formula & symmetry & theory & unit cell volume (32 atoms) [Å³] \\
\hline
Mn$_2$ScO$_5$ & Cmcm & r²SCAN & 364.5 \\